DFT results

Compound & Method & Hole mass in the heaviest direction [mₑ] & Holes' distance to the next band at their edge [eV] & Holes' least distance to the next band, among the states near their edge [eV] & Distance from the holes' edge to the other spin's [eV] \\
\hline
zinc-blende magnesium selenide & r2SCAN & 1.31 & 0.00 & 0.00 & 0.00 \\